First-principles data

compound, space group, method, result
trigonal ZrSnS₃Se, "P3m1, #156", LDA, unit cell volume 133.9 Å³; number of formula units Z 1
orthorhombic TaW₂MoP₄, "Amm2, #38", optB88-vdW, unit cell volume (Z = 2) 241.3 Å³; volume per atom 15.08 Å³
monoclinic CsRb₃Pd₂Se₄, "Cm, #8", r²SCAN, unit cell volume 609.0 Å³; number of atoms in the cell 20
monoclinic Ga₄S₃Se₃, "P2/m, #10", PBE+D3(BJ), unit cell volume (10 atoms) 204.4 Å³
trigonal Tl₃Ni₂CoF₉, "P3̄m1, #164", r2SCAN+U, unit cell volume (Z = 1) 207.3 Å³; volume per atom 13.82 Å³
trigonal K₃NaMoWO₈, "P3m1, #156", r²SCAN, unit cell volume 238.3 Å³; number of atoms in the cell 14; volume per atom 17.02 Å³
monoclinic PdTaNbS₆, "Cm, #8", PBE+D3(BJ), unit cell volume 333.9 Å³; number of atoms in the cell 18
trigonal Ta₃Cu₂Al₃, "P3m1, #156", EAM (force field), unit cell volume (Z = 1) 140.5 Å³
orthorhombic NdCo₂In, "Pmma, #51", GGA-PBEsol, unit cell volume (8 atoms) 141.9 Å³; volume per atom 17.74 Å³
cubic HfSTe, "F4̄3m, #216", r²SCAN, unit cell volume 1358 Å³; number of formula units Z 16
orthorhombic NiCu₂Au₅, "Pbam, #55", r²SCAN, unit cell volume 243.0 Å³; number of atoms in the cell 16; volume per atom 15.19 Å³
tetragonal BiOBr, P4/nmm, r²SCAN, unit cell volume 131.6 Å³; number of atoms in the cell 6
tetragonal HfW₂MoN₂, "P4mm, #99", LDA, unit cell volume (Z = 1) 72.84 Å³
triclinic K₃PdO₃, "P1̄, #2", r²SCAN, unit cell volume (Z = 2) 249.8 Å³
tetragonal Lu₂VBiO₈, "I4̄, #82", CHGNet 0.3.0 (machine-learned potential), unit cell volume (24 atoms) 297.8 Å³
monoclinic Ca₂W₃O₈, "Cm, #8", r2SCAN+U, unit cell volume (26 atoms) 328.1 Å³